DFT results

Task: estimate the r²SCAN result for Nb2VCo9 (space group P4/mmm).
Answer: optical absorption per unit volume of a small spherical particle in water between 400 and 700 nm 6.6 μm²/μm³ and optical absorption per unit volume of a small spherical particle in water between 700 and 1350 nm 2.0 μm²/μm³

Q: What does r²SCAN give for CuSc5Se8 (space group F-43m) (for T = 600 K)?
A: The 3rd-order/2nd-order force ratio in percent for thermal displacements with classical statistics is 30, the percent of heat-carrying phonon scattering due to four-phonon processes is 14 and the off-diagonal contribution to lattice thermal conductivity in percent is 14.

Task: estimate the r2SCAN and r2SCAN+rVV10 result for Ag2CuTaTe4 (space group P-42m).
Answer: refractive index n_⊥ for polarisation normal to c 2.673 and n (E ∥ c) 2.818

Q: What does GGA-PBEsol give for MgCu5(100) (space group C2/m) (15.5 Å thick)?
A: The surface energy γ is 1.83 J m-2.